{"compound": "C5H6N2O2S", "space_group": "P-1", "method": "r²SCAN+rVV10", "effective mass of electrons [m₀]": 3.60}
{"compound": "Cs2AgF8", "space_group": "C2/m", "method": "r2SCAN", "effective mass of electrons [m₀]": 4.10}
{"compound": "Mg5Ag4Zn2", "space_group": "P-1", "method": "r2SCAN", "zz component of the Zn electric-field-gradient tensor in its principal axis system [×10²¹ V/m²]": 0.94, "electric field gradient asymmetry η at the zinc nucleus": 0.44, "abs(CQ) for Zn [MHz]": 2.77, "highest pure quadrupole resonance frequency of zinc [MHz]": 0.802}
{"compound": "PuPd7", "space_group": "Fm-3m", "method": "r2SCAN", "crystallographic density Dx [g/cm³]": 12.72, "cohesive energy per atom [eV/atom]": 4.38, "N(EF) [per eV per atom]": 0.64}
{"compound": "GaBNAs", "space_group": "Pmc21", "method": "PBEsol", "Debye temperature derived from elastic moduli [K]": 502.8}
{"compound": "CoGeSi", "space_group": "P63/mmc", "method": "LDA", "density of states N(E) averaged over approximately EF ± 0.2 eV [states/eV per atom]": 0.575}
{"compound": "HfTi2NiPd3As4", "space_group": "Pm", "method": "r2SCAN", "single-crystal elastic constant C46 [GPa]": 2.2}
{"compound": "RbCdGeAs2", "space_group": "P-1", "method": "r²SCAN+rVV10", "shear modulus [GPa]": 18, "tensile modulus [GPa]": 46}
{"compound": "Ba2PdAs2", "space_group": "C2/m", "method": "r²SCAN+rVV10", "optical dielectric constant (real part, 633 nm)": 5.9, "Im(ε) at 633 nm": 9.8}
{"compound": "ordered YNi2Ge0.5Si1.5", "space_group": "P-4m2", "method": "r2SCAN", "ε2^inter(0.5 eV)": 57, "ε2^inter(0.75 eV)": 34, "ε2^inter(1 eV)": 26, "ε2^inter(1.25 eV)": 18, "ε2^inter(1.5 eV)": 14, "ε2^inter(2 eV)": 13}
{"compound": "rocksalt CdS", "space_group": "Fm-3m", "measured": "CdS (P63mc): bulk modulus = 62 GPa", "method": "PET-OMat-S (machine-learned potential)", "bulk modulus B0 [GPa]": 66}
{"compound": "Rh2Te", "space_group": "P-62m", "method": "r2SCAN", "closest Rh–Te contact distance [angstrom]": 2.53}
{"compound": "BaTiO3 (11-20) [R3m] on BiScO3 (010) [Cc]", "method": "r²SCAN+rVV10 with HSE06 band edges", "ΔEv (BaTiO3 relative to BiScO3) [eV]": -0.456}
{"compound": "Ba3SiS4O", "space_group": "R3m", "method": "MN12-SX", "calculated smallest direct gap [eV]": 3.562}
{"compound": "Ag2CdSnSe4", "space_group": "Pc", "method": "strained cells' levels (r²SCAN, without spin-orbit coupling)", "hole deformation potential [eV]": 2.7}
{"compound": "Y3S4", "space_group": "I4/mmm", "method": "r2SCAN", "resistivity–mean free path product along the worst axis [×10⁻¹⁶ Ω m²]": 35.1}